Computed values

## Rb2AgEuF6 (space group P-1)
r2SCAN shifted to the HSE06 gap results
n (λ = 589 nm, E at 44° to c): 1.64
index of refraction at 589 nm along a principal axis tilted 44° from a: 1.72
n (λ = 589 nm, E at 46° to c): 1.81

## GdScH2Br4 (space group P-6m2)
HSE06 results
calculated energy band gap: 3.72 eV

## LiCuGeS3 (space group P2_1/m)
r2SCAN+rVV10 results
formation energy from the elements: -0.64 eV atom⁻¹

## TaAg2 (space group Cmcm)
PBEsol+SOC results
calculated energy band gap: 0.00 eV

## GaBN2 (space group Aem2)
vdW-DF-cx results
calculated energy band gap: 2.70 eV

## AuZn (space group P2_13)
HSE06 results
calculated energy band gap: 0.00 eV
experiment: AuZn (CsCl type, Pm-3m): band gap 0 eV (a metal, no gap)

## Ba2Bi (space group P4/nmm)
r2SCAN+rVV10 results
average Bader volume of Ba: 34.3 Å^3
average Bader volume of Bi: 61.1 Å^3

## Ta14AuS2 (space group R-3), (10-11) surface, ending in half a plane of Au over Ta
r2SCAN results
surface energy: 2.54 J/m^2